Calculated properties

| Crystal | Space group | Theory | Result |
|---|---|---|---|
| CoPtPdNi | Pmmm | PBEsol | unit cell volume 51.07 Å³; number of formula units Z 1; volume per atom 12.77 Å³ |
| AgGaTeS | Pmm2 | r²SCAN+rVV10 | unit cell volume (Z = 1) 101.7 Å³ |
| FeGaGe$_{2}$ | P$\bar{3}$m1 | r2SCAN | unit cell volume (Z = 20) 1498 Å³; volume per atom 18.73 Å³ |
| Sc2V2PtCu | P4/mmm | PBEsol | unit cell volume 95.89 Å³; number of atoms in the cell 6; volume per atom 15.98 Å³ |
| AlMo$_{6}$ | C2/m | MACE-MPA-0 (machine-learned potential) | unit cell volume (14 atoms) 217.6 Å³ |
| SrRhBi | P2$_{1}$/m | r²SCAN+rVV10 | unit cell volume (6 atoms) 176.6 Å³ |
| GaAl2N3 | P-3m1 | MS-PBEl | unit cell volume (6 atoms) 52.62 Å³; volume per atom 8.770 Å³ |
| Zn3S2Se | Cmc21 | HSE06 | unit cell volume 504.0 Å³; number of atoms in the cell 24; volume per atom 21.00 Å³ |